## HgMg<sub>3</sub>SeTe<sub>3</sub> (No. 156)
r²SCAN results
remark: without LO-TO splitting
highest zone-center phonon: 298 cm-1

## Ta<sub>7</sub>Ir (No. 139)
HSE03 results
remark: without LO-TO splitting
highest zone-center phonon: 195 cm-1

## orthorhombic yttrium monoaluminate
r²SCAN results
remark: without LO-TO splitting
highest zone-center phonon: 737 cm-1

## YTiNbIr<sub>2</sub> (No. 119)
HSE results
remark: without LO-TO splitting
highest zone-center phonon: 287 cm-1